First-principles data

Au$_8$Ge (I4/mmm, tetragonal)
functional: r²SCAN
elastic tensor component C$_{11}$: 148 GPa
elastic tensor component C$_{12}$: 132 GPa
elastic tensor component C$_{13}$: 137 GPa
elastic tensor component C$_{33}$: 148 GPa
elastic tensor component C$_{44}$: 17.7 GPa
elastic tensor component C$_{66}$: 6.8 GPa

Ba$_3$InSi (C2/m, monoclinic)
functional: r²SCAN
elastic tensor component C$_{46}$: -2.7 GPa

Ba$_3$Ge$_6$O$_{12}$N$_2$ (P$\bar{3}$, trigonal)
functional: r²SCAN
elastic tensor component C$_{11}$: 133 GPa
elastic tensor component C$_{12}$: 55.4 GPa
elastic tensor component C$_{13}$: 35.4 GPa
elastic tensor component C$_{33}$: 94.7 GPa
elastic tensor component C$_{44}$: 29.4 GPa
elastic tensor component C$_{14}$: 12.2 GPa

SrLaFeSnO$_6$ (Pc, monoclinic)
functional: r2SCAN+U and HSE06
elastic tensor component C$_{11}$: 284 GPa
elastic tensor component C$_{12}$: 116 GPa
elastic tensor component C$_{13}$: 130 GPa
elastic tensor component C$_{22}$: 255 GPa
elastic tensor component C$_{23}$: 109 GPa
elastic tensor component C$_{33}$: 268 GPa